Computed values

We ran r2SCAN on SrZn2O3 (space group Immm) and found that its shear modulus G is 61 GPa and its elastic modulus (E) is 158 GPa.
We ran r2SCAN+rVV10 on La₆P₂TeSe₃ (space group C2/m) and found that its shear modulus G is 39.5 GPa, its elastic modulus (E) is 100 GPa, its transverse contraction ratio is 0.27, its density is 6.04 g/cm^3, its modulus of hydrostatic compression is 72.2 GPa and its AU is 1.8.
We ran r2SCAN+rVV10 on CdZnTe2 (space group Pna21) and found that its shear modulus G is 18 GPa and its elastic modulus (E) is 48 GPa.
We ran r2SCAN+rVV10 on Cu₃TeS (space group P2₁/m) and found that its shear modulus G is 16.2 GPa, its elastic modulus (E) is 44.1 GPa, its transverse contraction ratio is 0.36, its density is 6.43 g/cm^3 and its modulus of hydrostatic compression is 50.1 GPa.
When La8RuAu2 (space group C2/m) is calculated with r2SCAN, the shear modulus G is 10.2 GPa, the elastic modulus (E) is 27.5 GPa, the transverse contraction ratio is 0.35, the density is 7.77 g/cm^3, the modulus of hydrostatic compression is 24.7 GPa and the AU is 4.6.
When La₃MgZn₈ (space group R3m) is calculated with r2SCAN, the shear modulus G is 21.2 GPa, the elastic modulus (E) is 57.0 GPa, the transverse contraction ratio is 0.34, the density is 6.65 g/cm^3, the modulus of hydrostatic compression is 60.9 GPa and the AU is 0.45.
When Ba₂Pd₆GaP (space group R3̄m) is calculated with r2SCAN, the shear modulus G is 25.2 GPa, the elastic modulus (E) is 69.3 GPa, the transverse contraction ratio is 0.37, the density is 7.97 g/cm^3, the modulus of hydrostatic compression is 92.1 GPa and the AU is 0.67.
We ran r2SCAN on PtBi3 (space group Im-3) and found that its shear modulus G is 24 GPa and its elastic modulus (E) is 64 GPa.